alpha-Gd2NCl3 | r2SCAN | Neel temperature 2.8 K | mean field temperature 7.9 K | Curie Weiss temperature -5.7 K | magnon bandwidth 0.69 meV | fastest magnon speed 0.27 km/s
tetragonal CrNbN (P4/nmm) | r2SCAN (remark: The state that began with all its spins parallel has lost its moments, and lies 50 meV per spin above this order in r2SCAN, which is far less than parallel spins do in the model. So its spins don't follow the model, and none of these values can be relied on) | Neel temperature 794 K | mean field temperature 1460 K | Curie Weiss temperature -1570 K | magnon bandwidth 838 meV
monoclinic KCrZrS4 (Pm) | r2SCAN | Neel temperature 44 K | mean field temperature 117 K | Curie Weiss temperature 53 K | magnon bandwidth 38 meV | fastest magnon speed 5.1 km/s
tetragonal Mg2ZnMnO4 (I-42m) | r2SCAN+U | Neel temperature 4.4 K | mean field temperature 10 K | Curie Weiss temperature -17 K | magnon bandwidth 1.2 meV | fastest magnon speed 0.57 km/s | slowest magnon speed 0.11 km/s
orthorhombic C2H6MnO6S (Fddd) | r2SCAN+U+rVV10 | Neel temperature 4.9 K | mean field temperature 7.7 K | Curie Weiss temperature -8.8 K | magnon bandwidth 0.82 meV | fastest magnon speed 0.59 km/s | slowest magnon speed 0.24 km/s
tetragonal Rb2TcBr2Cl4 (I4/mmm) | r2SCAN+rVV10 | Neel temperature 25 K | mean field temperature 36 K | Curie Weiss temperature -63 K | magnon bandwidth 8.5 meV | fastest magnon speed 6.5 km/s | slowest magnon speed 3.1 km/s
triclinic V4O7F5 (P1) | r2SCAN+U | Neel temperature 1.7 K | mean field temperature 8.5 K | Curie Weiss temperature -7.4 K | magnon bandwidth 4.7 meV | fastest magnon speed 3.2 km/s
rhombohedral Mn3PSe8 (R-3m) | r2SCAN+rVV10 (remark: Some of its fitted couplings may be false, so none of these values can be relied on) | Neel temperature 241 K | mean field temperature 390 K | Curie Weiss temperature 346 K | magnon bandwidth 127 meV | fastest magnon speed 7.4 km/s | slowest magnon speed 3.8 km/s
tetragonal YScTi2Ge2 (P4mm) | r2SCAN | Neel temperature 233 K | mean field temperature 319 K | magnon bandwidth 523 meV
triclinic Li2CoW2O8 (P-1) | r2SCAN+U | Neel temperature 7.2 K | mean field temperature 13 K | Curie Weiss temperature -12 K | magnon bandwidth 2.4 meV | fastest magnon speed 1.8 km/s | slowest magnon speed 0.27 km/s
tetragonal VCuSn4 (P4/mcc) | r2SCAN (remark: The state that began with all its spins parallel has lost its moments, and lies 46 meV per spin above this order in r2SCAN, which is far less than parallel spins do in the model. So its spins don't follow the model, and none of these values can be relied on) | Neel temperature 872 K | mean field temperature 1270 K | Curie Weiss temperature -987 K | magnon bandwidth 423 meV | fastest magnon speed 170 km/s
monoclinic Mn3SnO6 (Pc) | r2SCAN+U | Neel temperature 115 K | mean field temperature 170 K | Curie Weiss temperature 22 K | magnon bandwidth 35 meV | fastest magnon speed 4.0 km/s